Computed values

crystal & symmetry & theory & result \\
\hline
TiCoIrGa & #216 & r²SCAN & Co-projected spin moment magnitude from a calculation with spin-orbit coupling 1.48 Bohr magnetons \\
Mn$_2$Ni$_3$Ir$_3$ & #47 & r²SCAN & Mn-projected spin moment magnitude from a calculation with spin-orbit coupling 3.34 Bohr magnetons; Ir-projected spin moment magnitude from a calculation with spin-orbit coupling 0.13 Bohr magnetons; net spin moment μ$_S$ from a spin-orbit calculation 7.76 μB per formula unit \\
PbFeO$_4$ & #13 & r²SCAN+U & Fe-projected spin moment magnitude from a calculation with spin-orbit coupling 3.30 Bohr magnetons \\
Fr$_2$YbInI$_6$ & #225 & r²SCAN+rVV10 & Yb-projected spin moment magnitude from a calculation with spin-orbit coupling 0.30 Bohr magnetons \\
Cs$_2$IrOCl$_5$ & #63 & r²SCAN+rVV10 & Ir-projected spin moment magnitude from a calculation with spin-orbit coupling 0.52 Bohr magnetons; O-projected spin moment magnitude from a calculation with spin-orbit coupling 0.77 Bohr magnetons \\
Ba$_3$BiRu$_2$O$_9$ & #164 & r²SCAN & Ru-projected spin moment magnitude from a calculation with spin-orbit coupling 1.35 Bohr magnetons \\
Sr$_6$UO$_8$ & #225 & r²SCAN+U & U-projected spin moment magnitude from a calculation with spin-orbit coupling 1.53 Bohr magnetons; net spin moment μ$_S$ from a spin-orbit calculation 1.90 μB per formula unit \\
Zn$_2$NiTeO$_6$ & #15 & r²SCAN+U & Ni-projected spin moment magnitude from a calculation with spin-orbit coupling 1.67 Bohr magnetons; net spin moment μ$_S$ from a spin-orbit calculation 2.00 μB per formula unit \\
Ti4Fe3Pt & P4/mmm & r²SCAN & Ti-projected spin moment magnitude from a calculation with spin-orbit coupling 0.66 Bohr magnetons; net spin moment μ$_S$ from a spin-orbit calculation 1.83 μB per formula unit \\
Na2CuPt2O6 & C2/m & r²SCAN & Cu-projected spin moment magnitude from a calculation with spin-orbit coupling 0.66 Bohr magnetons \\
KHgPdCl$_6$ & #5 & r²SCAN+rVV10 & Pd-projected spin moment magnitude from a calculation with spin-orbit coupling 0.55 Bohr magnetons \\
LiPtBr4 & P21/c & r²SCAN+rVV10 & Pt-projected spin moment magnitude from a calculation with spin-orbit coupling 0.47 Bohr magnetons \\
CoIn2SnO6 & R3 & r²SCAN+U & Co-projected spin moment magnitude from a calculation with spin-orbit coupling 2.61 Bohr magnetons \\
Y$_3$IrO$_7$ & #11 & r²SCAN & Ir-projected spin moment magnitude from a calculation with spin-orbit coupling 0.72 Bohr magnetons \\
Bi2RuO6 & C2/m & r²SCAN & Ru-projected spin moment magnitude from a calculation with spin-orbit coupling 0.63 Bohr magnetons \\
CrNiRhIr & Pmm2 & r²SCAN & Cr-projected spin moment magnitude from a calculation with spin-orbit coupling 2.24 Bohr magnetons; Ni-projected spin moment magnitude from a calculation with spin-orbit coupling 0.85 Bohr magnetons; Rh-projected spin moment magnitude from a calculation with spin-orbit coupling 0.46 Bohr magnetons; Ir-projected spin moment magnitude from a calculation with spin-orbit coupling 0.45 Bohr magnetons; net spin moment μ$_S$ from a spin-orbit calculation 0.64 μB per formula unit \\
Ba$_4$CaSn$_3$O$_{12}$ & #229 & r²SCAN & O-projected spin moment magnitude from a calculation with spin-orbit coupling 0.16 Bohr magnetons; net spin moment μ$_S$ from a spin-orbit calculation 2.00 μB per formula unit \\
AcMgPuO$_6$ & #149 & r²SCAN+U & Pu-projected spin moment magnitude from a calculation with spin-orbit coupling 1.14 Bohr magnetons; net spin moment μ$_S$ from a spin-orbit calculation 0.97 μB per formula unit \\
MnPt$_5$Au$_2$ & #139 & r²SCAN & Mn-projected spin moment magnitude from a calculation with spin-orbit coupling 4.06 Bohr magnetons; net spin moment μ$_S$ from a spin-orbit calculation 5.21 μB per formula unit \\
KCeI$_4$ & #12 & r²SCAN+rVV10 & Ce-projected spin moment magnitude from a calculation with spin-orbit coupling 1.03 Bohr magnetons \\
K$_2$MgOs$_3$O$_{12}$ & #166 & r²SCAN & Os-projected spin moment magnitude from a calculation with spin-orbit coupling 0.09 Bohr magnetons; net spin moment μ$_S$ from a spin-orbit calculation 0.06 μB per formula unit \\
V$_3$Cr$_2$Au & #123 & r²SCAN & Cr-projected spin moment magnitude from a calculation with spin-orbit coupling 1.73 Bohr magnetons; net spin moment μ$_S$ from a spin-orbit calculation 1.69 μB per formula unit \\
Na$_6$VI$_8$ & #225 & r²SCAN+U+rVV10 & V-projected spin moment magnitude from a calculation with spin-orbit coupling 2.73 Bohr magnetons \\
Cr2Co5Ir & Amm2 & r²SCAN & Ir-projected spin moment magnitude from a calculation with spin-orbit coupling 0.46 Bohr magnetons; net spin moment μ$_S$ from a spin-orbit calculation 2.25 μB per formula unit \\
Cs$_2$SrU$_3$Se$_8$ & #160 & r²SCAN+rVV10 & U-projected spin moment magnitude from a calculation with spin-orbit coupling 1.88 Bohr magnetons; net spin moment μ$_S$ from a spin-orbit calculation 5.68 μB per formula unit \\
Tl$_2$ReI$_2$Cl$_4$ & #12 & r²SCAN+rVV10 & Re-projected spin moment magnitude from a calculation with spin-orbit coupling 1.73 Bohr magnetons \\
NaCrSnSe4 & Pm & r²SCAN+rVV10 & Cr-projected spin moment magnitude from a calculation with spin-orbit coupling 2.91 Bohr magnetons \\
Hf$_3$CoN & #63 & r²SCAN & Co-projected spin moment magnitude from a calculation with spin-orbit coupling 0.96 Bohr magnetons; net spin moment μ$_S$ from a spin-orbit calculation 0.71 μB per formula unit \\
MnPd2Te3 & C2/m & r²SCAN & Mn-projected spin moment magnitude from a calculation with spin-orbit coupling 4.02 Bohr magnetons; Pd-projected spin moment magnitude from a calculation with spin-orbit coupling 0.11 Bohr magnetons \\
NaHg$_2$OsO$_4$ & #119 & r²SCAN+rVV10 & Os-projected spin moment magnitude from a calculation with spin-orbit coupling 0.31 Bohr magnetons \\
ordered Hf$_{1.5}$Zr$_{0.5}$Co & #42 & r²SCAN & Co-projected spin moment magnitude from a calculation with spin-orbit coupling 0.76 Bohr magnetons \\
RbBa$_2$PuBr$_8$ & #47 & r²SCAN+rVV10 & Pu-projected spin moment magnitude from a calculation with spin-orbit coupling 4.71 Bohr magnetons; net spin moment μ$_S$ from a spin-orbit calculation 4.86 μB per formula unit \\